Calculated properties

Task: estimate the rVV10 result for C9H11NS3 (P1, triclinic).
Answer: atomic volume 11.2 A^3/atom

Task: estimate the CCSD(T) embedded in RPA+ result for tin interstitial migration in wurtzite AlN (net charge +4) (remark: r2SCAN's barrier changed by -0.40 eV from the smaller supercell to the larger, so it may not be converged in the cell's size; In r2SCAN a form with the displaced host atom further from the guest, or the host further rearranged, lies up to 0.5 eV below the lowest compact form; this method missed its lab check).
Answer: diffusion barrier in the (0 0 1) plane 2.79 eV

Q: What does HSE06+D3 give for strontium zinc telluride (SrZnTe2) (I-42d, tetragonal)?
A: The calculated band-gap energy is 1.75 eV.

Q: What does r2SCAN give for intermetallic Rh7Al3 (C2/m, monoclinic)?
A: The (ρλ)_max (worst transport axis) is 30.0 ×10⁻¹⁶ Ω m².

Q: What does HSE06+D3(BJ) give for Sb4O2S2TeSe (Cm, monoclinic) (remark: without LO-TO splitting)?
A: The highest Γ-point phonon frequency is 608 cm^-1.

Q: What does DD-RSH-CAM give for a cadmium vacancy (V_Cd) in CdInSbTe (R3m, rhombohedral) (remark: further charges may be stable)?
A: The transition level ε(−/2−) measured from the VBM is 0.49 eV and the transition level ε(−/2−) measured down from the CBM is 0.49 eV.

Task: estimate the r2SCAN result for intermetallic ScRuPtZn (Pmmm, orthorhombic).
Answer: average Bader charge of Sc 1.59 e, average Bader charge of Ru -0.71 e, average Bader charge of Pt -1.19 e and average Bader charge of Zn 0.32 e

Task: estimate the r2SCAN result for lithium barium aluminum arsenide (LiBaAlAs2) (C2/m, monoclinic).
Answer: energy above hull (E_hull) 19 meV per atom, E_coh 3.63 eV per atom and calculated density 4.41 g/cm³

Task: estimate the r2SCAN shifted to the HSE06 gap result for zirconium cobalt rhodium arsenide (Zr2CoRhAs2) (Pm, monoclinic).
Answer: index of refraction for b-polarized light (589 nm) 4.93, refractive index for 589 nm light polarised parallel to the a-axis 4.96 and index of refraction at 589 nm for light polarized perpendicular to the ab-plane 5.00

Task: estimate the r2SCAN result for iridium fluoride (IrF3) (R-3c, rhombohedral) (temperature: 600 K).
Answer: cubic anharmonicity of the forces at classical thermal amplitudes as a percentage of the harmonic term 23, four-phonon scattering as a percentage of all scattering of heat-carrying phonons 26 and wave-like tunneling share of κ_L in percent 5

Q: What does r2SCAN+rVV10 give for yttrium indium selenide (Y3InSe6) (Cmc21, orthorhombic)?
A: The EFG V_zz (In) is -6.93 ×10²¹ V/m², the quadrupole asymmetry parameter for indium is 0.59, the unsigned quadrupole coupling constant (QCC) of In is 129 MHz and the max. NQR freq. (In) is 20.9 MHz.

Task: estimate the r2SCAN result for SrSe2O5 (P-1, triclinic) (remark: without LO-TO splitting).
Answer: highest Γ-point phonon frequency 885 cm^-1

Task: estimate the HSE06 result for rubidium molybdenum chloride (Rb2MoCl6) (R-3m, rhombohedral).
Answer: largest sphere-integrated Mo moment magnitude 1.39 μ_B

Task: estimate the r2SCAN result for Ti4Si5Ge3 (Cm, monoclinic).
Answer: calculated density 5.111 g/cm³, mean NN distance 2.531 Å, length of lattice vector a 7.143 Å, lattice constant b 7.190 Å, cell length c 7.182 Å and conventional unit cell angle β 104.4 °

Q: What does r2SCAN give for Mg6PdPt5 (Cmmm)?
A: The ΔE_f is -0.88 eV per atom.

Task: estimate the r2SCAN result for intermetallic Hf2Sn (Pnma, orthorhombic).
Answer: Hf 5d partial density of states at the Fermi level per eV per Hf atom 0.84, Sn 5s partial density of states at the Fermi level per eV per Sn atom 0.010 and Sn 5p partial density of states at the Fermi level per eV per Sn atom 0.13

Q: What does HSE06 give for CuAgSbO3 (Pc, monoclinic) (at 10 gigapascals)?
A: The length of lattice vector a is 5.985 Å, the lattice constant b is 5.564 Å, the cell length c is 10.21 Å, the calculated density is 7.731 g/cm³, the mean NN distance is 1.976 Å and the smallest first-neighbour distance of antimony is 1.909 Å.

Task: estimate the r2SCAN result for silver fluoride (Ag6F5) (C2/m, monoclinic).
Answer: VLT (10 nm film) 67 %, width of the hyperbolic frequency range 0.25 eV and absorptive part ε_2 of the interband dielectric function averaged from 800 to 2500 nm 1.2

Q: What does evGW@r2SCAN give for potassium aluminum selenide (KAlSe2) (I-42d, tetragonal) (at 6 gigapascals)?
A: The calculated smallest direct gap is 4.857 eV.

Q: What does r2SCAN give for zinc scandium chromium sulfide (ZnScCrS4) (Imma, orthorhombic)?
A: The frequency of the highest phonon mode is 414 cm^-1, the zone-center wavenumber ν_LO of the highest longitudinal mode is 402 cm^-1, the first moment of the normalized phonon density of states is 233 cm^-1, the first-moment Debye temperature is 447 K, the largest phonon DOS gap is 0 cm^-1 and the zero-point energy is 43.4 meV per atom.

Task: estimate the r2SCAN result for palladium indium fluoride (PdInF6) (P-1, triclinic).
Answer: C11 47.6 GPa, C12 10.9 GPa, C13 27.2 GPa, C22 53.2 GPa, C23 37.7 GPa and C33 79.9 GPa

Task: estimate the Boltzmann equation in PET-MAD, on a structure that the potential relaxed and DFT didn't result for Ca2LaLuGe2O9 (P21/c, monoclinic) (temperature: 300).
Answer: mean lattice thermal conductivity κ_L at 300 K (BTE, machine learning potential) 1.74 W m⁻¹ K⁻¹, lattice contribution to the thermal conductivity at 300 K, maximum over all directions (Boltzmann transport, machine-learnt potential) 2.10 W m⁻¹ K⁻¹, LTC in the most thermally resistive direction at 300 K from the phonon Boltzmann equation with MLIP force constants 1.50 W m⁻¹ K⁻¹, κ_L,max/κ_L,min at 300 K (MLIP, BTE) 1.41, directionally averaged lattice thermal conductivity κ_L of the isotopically pure crystal at 300 K from the phonon BTE with an ML potential 1.74 W m⁻¹ K⁻¹ and MLIP-predicted mean relative line width of the phonon modes at 300 K from the Peierls-Boltzmann equation 3.71 %

Task: estimate the HSE06 result for a neutral nitrogen vacancy (V_N) (next to 6 Hf) in hafnium titanium nitride (Hf6TiN7) (R-3, rhombohedral) (28-atom supercell, referenced to the pure elements) (remark: doubtful: it includes the strain energy of another functional's geometry).
Answer: E_form 3.27 eV

Task: estimate the r2SCAN+rVV10 shifted to the HSE06 gap result for Cu(IO3)2·2H2O (P21/c, monoclinic).
Answer: photon energy at which the direct absorption coefficient reaches 1 μm⁻¹ 4.13 eV, calculated optical absorption onset relative to E_g 0.09 eV, photon energy at which the direct absorption coefficient reaches 10 μm⁻¹ 5.90 eV, coefficient of direct absorption for 589 nm light 0.00 per μm and ideal solar cell efficiency η (thickness L = 0.5 μm, direct absorption) 0.0 %

Q: What does r2SCAN give for intermetallic ThAg2 (P6/mmm, hexagonal)?
A: The bare conduction-electron plasma energy E_p is 4.03 eV, the minimum principal-axis bare plasma energy ħω_p,min is 3.92 eV, the lowest volume plasmon energy E_p is 11.30 eV, the localised surface plasmon Q factor (−ε_1/ε_2) for 633 nm light is 0.77, the opaque-surface solar absorptance α_sol is 34 % and the VLT (10 nm film) is 30 %.

Task: estimate the r2SCAN result for Sc6C2Se3S (C2/m, monoclinic).
Answer: shear modulus 79.9 GPa, E 193 GPa, Poisson's ratio ν 0.21, calculated density 4.52 g/cm³, inverse volume compressibility 111 GPa and universal anisotropy index A^U 0.11

Q: What does r2SCAN + spin-orbit coupling give for electrons in K3AlF6 (Fm-3m)?
A: The peak τ-scaled power factor σS²/τ at 300 K is 3.1 ×10¹⁰ W/(m K² s), the peak τ-scaled power factor σS²/τ at 600 K is 8.7 ×10¹⁰ W/(m K² s) and the peak τ-scaled power factor σS²/τ at 900 K is 16 ×10¹⁰ W/(m K² s).

Q: What does r2SCAN give for titanium gold nitride (Ti2AuN) (Cmcm, orthorhombic)?
A: The K_0 is 189 GPa.

Task: estimate the r2SCAN result for BaSeO4 (P21/c, monoclinic).
Answer: vibrational free energy at 50 K 66 meV per atom, vibrational free energy at 100 K 63 meV per atom, vibrational free energy at 200 K 48 meV per atom, vibrational free energy at 298 K 26 meV per atom, vibrational free energy at 600 K -77 meV per atom and vibrational free energy at 1000 K -269 meV per atom

Task: estimate the r2SCAN result for lanthanum gallium nitride (LaGa3N4) (Pbca, orthorhombic) (spin polarisation off).
Answer: atomic volume 14.1 A^3/atom

Q: What does r2SCAN give for LiSrP (P63/mmc) (at 600 K)?
A: The cubic anharmonicity of the forces at classical thermal amplitudes as a percentage of the harmonic term is 23, the four-phonon scattering as a percentage of all scattering of heat-carrying phonons is 11 and the wave-like tunneling share of κ_L in percent is 7.

Q: What does r2SCAN+rVV10 give for a film of HfIr3(110) [Pm-3m] on Au(110) [Fm-3m], coincidence cell 4?
A: The W_sep is 4.19 J m⁻², the shortest distance across the interface is 2.76 Å and the ΔΦ (HfIr3 relative to Au) is -0.857 eV.